Simulation summary

La3ZnGaSe7 (P63, No. 173), Zr incorporated on the La sublattice | r2SCAN+rVV10 with HSE06 band edges (remark: further charges may be stable) | zero phonon line (hole capture at charge 0): 1.50 eV | relaxation energy (hole capture at charge 0): 0.27 eV | mean phonon energy (hole capture at charge 0): 20 meV | lower bound on the Huang Rhys factor (hole capture at charge 0): 13.2 | classical barrier to nonradiative capture (hole capture at charge 0): 1.43 eV | emission peak if radiative (hole capture at charge 0): 1.23 eV
Hf7ZrO16 (P1, No. 1), Nb incorporated on the Zr sublattice | r2SCAN with HSE06 band edges | zero phonon line (hole capture at charge 0): 3.72 eV | relaxation energy (hole capture at charge 0): 0.92 eV | mean phonon energy (hole capture at charge 0): 73 meV | lower bound on the Huang Rhys factor (hole capture at charge 0): 12.5 | emission peak if radiative (hole capture at charge 0): 2.80 eV
rock-salt PbTe (Fm-3m), Te vacancy | r2SCAN+rVV10 with HSE06 band edges (remark: further charges may be stable) | zero phonon line (hole capture at charge 0): 0.61 eV | relaxation energy (hole capture at charge 0): 0.24 eV | mean phonon energy (hole capture at charge 0): 7 meV | lower bound on the Huang Rhys factor (hole capture at charge 0): 35.9 | classical barrier to nonradiative capture (hole capture at charge 0): 0.14 eV | emission peak if radiative (hole capture at charge 0): 0.37 eV
trigonal elemental selenium (P3121, No. 152), interstitial H atom | r2SCAN+rVV10 with HSE06 band edges | zero phonon line (electron capture at charge 0): 0.80 eV | relaxation energy (electron capture at charge 0): 0.36 eV | mean phonon energy (electron capture at charge 0): 19 meV | classical barrier to nonradiative capture (electron capture at charge 0): 0.14 eV | emission peak if radiative (electron capture at charge 0): 0.44 eV | emission width at 300 K (electron capture at charge 0): 0.33 eV
Ba2HfO4 (I4/mmm), Nb on Hf's site | r2SCAN with HSE06 band edges | zero phonon line (hole capture at charge 0): 3.82 eV | relaxation energy (hole capture at charge 0): 0.97 eV | mean phonon energy (hole capture at charge 0): 82 meV | lower bound on the Huang Rhys factor (hole capture at charge 0): 11.9 | emission peak if radiative (hole capture at charge 0): 2.85 eV
ZnSiAsP (I212121, No. 24), Nd incorporated on the Zn sublattice | r2SCAN with HSE06 band edges | zero phonon line (hole capture at charge 0): 1.61 eV | relaxation energy (hole capture at charge 0): 0.45 eV | mean phonon energy (hole capture at charge 0): 26 meV | classical barrier to nonradiative capture (hole capture at charge 0): 0.75 eV | emission peak if radiative (hole capture at charge 0): 1.16 eV | emission width at 300 K (hole capture at charge 0): 0.37 eV
ferroelectric orthorhombic hafnium(IV) oxide, vanadium incorporated on the Hf sublattice | DD-RSH-CAM | zero phonon line (electron capture at charge 0): 4.47 eV | mean phonon energy (electron capture at charge 0): 83 meV
GeAsSe (Pnna, No. 52), I incorporated on the Se sublattice | r2SCAN+rVV10 with HSE06 band edges (remark: further charges may be stable) | zero phonon line (hole capture at charge -1): 1.47 eV | relaxation energy (hole capture at charge -1): 0.29 eV | mean phonon energy (hole capture at charge -1): 17 meV | lower bound on the Huang Rhys factor (hole capture at charge -1): 17.3 | classical barrier to nonradiative capture (hole capture at charge -1): 1.23 eV | emission peak if radiative (hole capture at charge -1): 1.19 eV
Tb3CuSiSe7 (P63, No. 173), Se vacancy, site 6c at 0.1 0.58 0.74 | r2SCAN with HSE06 band edges (remark: further charges may be stable) | zero phonon line (electron capture at charge +2): 1.21 eV | relaxation energy (electron capture at charge +2): 0.87 eV | mean phonon energy (electron capture at charge +2): 6 meV | lower bound on the Huang Rhys factor (electron capture at charge +2): 151.8 | classical barrier to nonradiative capture (electron capture at charge +2): 0.03 eV
Cu6TaNbSe8 (F-43m, No. 216), Pr incorporated on the Cu sublattice | r2SCAN with HSE06 band edges (remark: further charges may be stable) | zero phonon line (electron capture at charge +2): 1.56 eV | relaxation energy (electron capture at charge +2): 0.18 eV | mean phonon energy (electron capture at charge +2): 21 meV | lower bound on the Huang Rhys factor (electron capture at charge +2): 8.4 | classical barrier to nonradiative capture (electron capture at charge +2): 2.67 eV | emission peak if radiative (electron capture at charge +2): 1.38 eV
dilithium peroxide (P-62m, No. 189), N incorporated on the O sublattice, site 2e at 0 0 0.31 | r2SCAN with HSE06 band edges | zero phonon line (electron capture at charge 0): 2.22 eV | classical barrier to nonradiative capture (electron capture at charge 0): 0.00 eV
lithium triniobate (Cmcm, No. 63), W incorporated on the Nb sublattice, site 8f at 0 0.13 0.56 | r2SCAN with HSE06 band edges (remark: further charges may be stable) | zero phonon line (hole capture at charge 0): 3.49 eV | relaxation energy (hole capture at charge 0): 0.66 eV | mean phonon energy (hole capture at charge 0): 91 meV | lower bound on the Huang Rhys factor (hole capture at charge 0): 7.2 | classical barrier to nonradiative capture (hole capture at charge 0): 3.06 eV | emission peak if radiative (hole capture at charge 0): 2.83 eV
InAlN2 (Pna21), N on Al's site | r2SCAN with HSE06 band edges | zero phonon line (electron capture at charge +2): 1.83 eV | relaxation energy (electron capture at charge +2): 1.95 eV | mean phonon energy (electron capture at charge +2): 13 meV | lower bound on the Huang Rhys factor (electron capture at charge +2): 145.6 | classical barrier to nonradiative capture (electron capture at charge +2): 0.00 eV
benitoite-type BaSnSi3O9, K incorporated on the Ba sublattice | r2SCAN with HSE06 band edges (remark: further charges may be stable) | zero phonon line (electron capture at charge 0): 4.41 eV | relaxation energy (electron capture at charge 0): 1.32 eV | mean phonon energy (electron capture at charge 0): 75 meV | lower bound on the Huang Rhys factor (electron capture at charge 0): 17.6 | classical barrier to nonradiative capture (electron capture at charge 0): 1.81 eV | emission peak if radiative (electron capture at charge 0): 3.09 eV
Ba2YAlSe5 (P-1, No. 2), Y-on-Al antisite | r2SCAN+rVV10 with HSE06 band edges | zero phonon line (electron capture at charge +1): 2.18 eV | relaxation energy (electron capture at charge +1): 0.76 eV | mean phonon energy (electron capture at charge +1): 19 meV | lower bound on the Huang Rhys factor (electron capture at charge +1): 41.0 | classical barrier to nonradiative capture (electron capture at charge +1): 0.66 eV | emission peak if radiative (electron capture at charge +1): 1.41 eV
barium yttrium oxide (Pnma, No. 62), O vacancy, site 4c at 0.07 0.25 0.57 | HSE06 (remark: further charges may be stable) | zero phonon line (hole capture at charge +1): 3.10 eV | relaxation energy (hole capture at charge +1): 0.94 eV | mean phonon energy (hole capture at charge +1): 47 meV | lower bound on the Huang Rhys factor (hole capture at charge +1): 19.8 | classical barrier to nonradiative capture (hole capture at charge +1): 1.25 eV | emission peak if radiative (hole capture at charge +1): 2.17 eV
Sr3(BO3)P (P63/mmc, No. 194), Be incorporated on the B sublattice | r2SCAN with HSE06 band edges (remark: further charges may be stable) | zero phonon line (electron capture at charge 0): 2.48 eV
SrZn2As2 (P-3m1, No. 164), interstitial H atom | r2SCAN with HSE06 band edges | zero phonon line (hole capture at charge 0): 0.76 eV | relaxation energy (hole capture at charge 0): 0.87 eV | mean phonon energy (hole capture at charge 0): 57 meV | lower bound on the Huang Rhys factor (hole capture at charge 0): 15.3 | classical barrier to nonradiative capture (hole capture at charge 0): 0.00 eV
wolframite indium orthoniobate, N incorporated on the O sublattice, site 4g at 0.29 0.4 0.06 | r2SCAN with HSE06 band edges | zero phonon line (electron capture at charge 0): 2.67 eV | relaxation energy (electron capture at charge 0): 1.05 eV | mean phonon energy (electron capture at charge 0): 58 meV | lower bound on the Huang Rhys factor (electron capture at charge 0): 17.9 | emission peak if radiative (electron capture at charge 0): 1.63 eV
Mg2Al2S5 (P-3m1), interstitial Al | r2SCAN+rVV10 with HSE06 band edges (remark: further charges may be stable) | zero phonon line (hole capture at charge +2): 1.57 eV | relaxation energy (hole capture at charge +2): 1.25 eV | mean phonon energy (hole capture at charge +2): 39 meV | lower bound on the Huang Rhys factor (hole capture at charge +2): 31.9 | classical barrier to nonradiative capture (hole capture at charge +2): 0.02 eV
Zn2GeSiN4 (P21, No. 4), Si vacancy | r2SCAN with HSE06 band edges (remark: further charges may be stable) | zero phonon line (hole capture at charge 0): 2.14 eV | relaxation energy (hole capture at charge 0): 0.65 eV | mean phonon energy (hole capture at charge 0): 62 meV | lower bound on the Huang Rhys factor (hole capture at charge 0): 10.5 | classical barrier to nonradiative capture (hole capture at charge 0): 0.84 eV | emission peak if radiative (hole capture at charge 0): 1.49 eV
silver(I) hexafluoroantimonate (Ia-3, No. 206), Ni incorporated on the Sb sublattice | r2SCAN with HSE06 band edges (remark: further charges may be stable) | zero phonon line (hole capture at charge -2): 2.46 eV | relaxation energy (hole capture at charge -2): 1.11 eV | mean phonon energy (hole capture at charge -2): 35 meV | lower bound on the Huang Rhys factor (hole capture at charge -2): 31.2 | emission peak if radiative (hole capture at charge -2): 1.36 eV
CaYCuTeSe2 (Cmcm, No. 63), Se vacancy | r2SCAN+rVV10 with HSE06 band edges (remark: further charges may be stable) | zero phonon line (electron capture at charge +1): 0.91 eV | relaxation energy (electron capture at charge +1): 0.65 eV | mean phonon energy (electron capture at charge +1): 15 meV | lower bound on the Huang Rhys factor (electron capture at charge +1): 44.4 | classical barrier to nonradiative capture (electron capture at charge +1): 0.03 eV
SbO2F (Cc, No. 9), O vacancy, site 4a at 0.07 0.08 0.75 | r2SCAN with HSE06 band edges (remark: further charges may be stable) | zero phonon line (hole capture at charge 0): 1.85 eV | relaxation energy (hole capture at charge 0): 1.20 eV | mean phonon energy (hole capture at charge 0): 26 meV | lower bound on the Huang Rhys factor (hole capture at charge 0): 46.7 | classical barrier to nonradiative capture (hole capture at charge 0): 0.09 eV | emission peak if radiative (hole capture at charge 0): 0.64 eV